DFT results

According to DFT-PBEsol, Sr$_2$NbSnO$_6$ in P4/mmm, no. 123 has a unit-cell volume (10 atoms) of 133.8 Å³ and a volume per atom of 13.38 Å³. According to SevenNet-0+D3(BJ) (machine-learned potential), MgZn$_2$O$_3$ in P6$_3$mc, no. 186 has a unit cell volume (12 atoms) of 144.9 Å³. According to DFT-PBEsol, Ir2Cu in Fm-3m has a unit-cell volume (Z = 4) of 178.0 Å³. At the DFT-HSE06 level, MgInGaO$_4$ in R3m, no. 160 shows a unit cell volume (hexagonal axes) of 243.4 Å³ and a number of formula units Z of 3. At the vdW-DF3-opt2 level, half-Heusler DyNiSb shows a cell volume V of 250.0 Å³ and a number of formula units Z of 4. According to GFN1-xTB (tight binding), NbWSSe$_3$ in P3m1, no. 156 has a unit cell volume (Z = 1) of 106.9 Å³ and a volume per atom of 17.82 Å³. At the r²SCAN+rVV10 level, K6LiMg4AlSb2As4 in C222 shows a conventional cell volume (Z = 2) of 987.8 Å³ and a volume per atom of 27.44 Å³. According to rVV10, gillespite I (BaFeSi$_4$O$_{10}$) has a volume of the conventional unit cell of 937.0 Å³ and a number of formula units Z of 4.